Q: What does GGA-PBEsol give for V2AgO6 (space group P-1, triclinic)?
A: The volume of the unit cell is 120.5 Å³ and the number of atoms in the cell is 9.

Task: estimate the r2SCAN+rVV10 result for KNiTeO6 (space group P312, trigonal).
Answer: volume of the unit cell (Z = 1) 128.4 Å³

Task: estimate the GGA-PBEsol result for SrCaSb2O4Cl2 (space group Amm2, orthorhombic).
Answer: volume of the unit cell 352.9 Å³, number of formula units Z 2 and volume per atom 17.65 Å³

Task: estimate the MACE-MPA-0+D3(BJ) (machine-learned potential) result for LaHfTaO6 (space group P4_2nm, tetragonal).
Answer: volume of the unit cell (Z = 2) 248.6 Å³

Q: What does HSE give for CuAgIn2Sn2Se8 (space group Imm2, orthorhombic)?
A: The volume of the unit cell (28 atoms) is 705.4 Å³.

Q: What does r2SCAN+U give for LiMn(HPO4)2 (space group P2_12_12, orthorhombic)?
A: The volume of the unit cell (28 atoms) is 281.4 Å³.

Task: estimate the r²SCAN result for ZnRuF7 (space group Imma, orthorhombic).
Answer: volume of the unit cell (Z = 4) 541.8 Å³ and volume per atom 15.05 Å³

Task: estimate the r2SCAN+SOC result for Nb3AlC2 (space group P6_3/mmc, hexagonal).
Answer: volume of the unit cell 161.3 Å³ and number of atoms in the cell 12

Q: What does r2SCAN+rVV10 give for In3Se2S2 (space group R-3m)?
A: The volume of the unit cell (hexagonal axes, Z = 3) is 497.7 Å³ and the volume per atom is 23.70 Å³.

Q: What does rigid-ion Morse (force field) give for LN-type zinc tin trioxide?
A: The volume of the unit cell (hexagonal axes, 30 atoms) is 330.8 Å³.

Q: What does GGA-PBE give for LiBaSb (space group P-6m2, hexagonal)?
A: The volume of the unit cell (3 atoms) is 96.63 Å³.

Q: What does PBE+D3(BJ) give for SbPF10 (space group P-1, triclinic)?
A: The volume of the unit cell is 169.2 Å³ and the number of atoms in the cell is 12.

Task: estimate the r2SCAN+rVV10 result for Ge3TeSe2 (space group P2_1/m, monoclinic).
Answer: volume of the unit cell 297.5 Å³ and number of formula units Z 2

Q: What does r²SCAN give for InRe3N6 (space group P31)?
A: The volume of the unit cell is 354.3 Å³ and the number of atoms in the cell is 30.

Task: estimate the BEEF-vdW result for HfPt2S4Se2 (space group P-3m1, trigonal) (remark: doubtful: it relaxed to a cell whose proportions differ from the given one's by over 8%).
Answer: volume of the unit cell 213.4 Å³ and number of atoms in the cell 9

Q: What does CHGNet 0.3.0 (machine-learned potential) give for SrCo2As2 (space group I4/mmm, tetragonal)?
A: The volume of the unit cell (10 atoms) is 185.3 Å³ and the volume per atom is 18.53 Å³.

Task: estimate the PET-OMat-S (machine-learned potential) result for Y3Li4Ge4 (space group Immm).
Answer: volume of the unit cell 415.0 Å³ and number of atoms in the cell 22

Task: estimate the MACE-MPA-0 (machine-learned potential) result for HfTiGe2Si2 (space group F222, orthorhombic).
Answer: volume of the unit cell 382.7 Å³ and number of formula units Z 4

Task: estimate the r²SCAN result for AlVO4 (space group F-43m).
Answer: volume of the unit cell 504.0 Å³, number of atoms in the cell 24 and volume per atom 21.00 Å³

Q: What does GGA-PBEsol give for La2WN4 (space group Fddd, orthorhombic)?
A: The volume of the unit cell (56 atoms) is 930.2 Å³.

Task: estimate the r2SCAN+U result for Zn2Mn(PO4)2 (space group P2_1/c, monoclinic).
Answer: volume of the unit cell (26 atoms) 328.9 Å³

Task: estimate the r²SCAN result for CaSc2Te4 (space group P2/m, monoclinic).
Answer: volume of the unit cell 222.5 Å³, number of formula units Z 1 and volume per atom 31.78 Å³

Task: estimate the r²SCAN result for Ta3C (space group Pmmn).
Answer: volume of the unit cell 120.7 Å³, number of atoms in the cell 8 and volume per atom 15.09 Å³

Q: What does PBE+rVV10L give for CsCl-type TiRu?
A: The volume of the unit cell is 28.95 Å³ and the number of atoms in the cell is 2.

Q: What does r²SCAN give for SrEuCu2As2 (space group P-3m1, trigonal)?
A: The volume of the unit cell (Z = 1) is 130.1 Å³ and the volume per atom is 21.68 Å³.

Task: estimate the HSEsol+SOC result for TiMoNi2Zn2 (space group P-3m1, trigonal).
Answer: volume of the unit cell (6 atoms) 75.69 Å³

Q: What does r²SCAN give for Sr2CuFeN2 (space group P42/mnm)?
A: The volume of the unit cell is 210.6 Å³ and the number of formula units Z is 2.

Q: What does r²SCAN give for Ba4AgAu2 (space group Pnma, orthorhombic)?
A: The volume of the unit cell is 1163 Å³, the number of formula units Z is 4 and the volume per atom is 41.52 Å³.

Q: What does GGA-PBEsol give for Zr4AgAu3Zn4 (space group Imm2, orthorhombic)?
A: The volume of the unit cell is 412.6 Å³ and the number of formula units Z is 2.

Task: estimate the r²SCAN result for diniobium pentoxide (Nb2O5) (space group C2/m, monoclinic).
Answer: volume of the unit cell 243.3 Å³, number of atoms in the cell 14 and volume per atom 17.38 Å³

Q: What does GGA-PBE give for LuIr2 (space group Fd-3m, cubic)?
A: The volume of the unit cell (Z = 8) is 425.3 Å³.

Q: What does MACE-MPA-0 (machine-learned potential) give for vacancy-ordered double perovskite dicesium tin hexaiodide?
A: The volume of the unit cell (36 atoms) is 1736 Å³.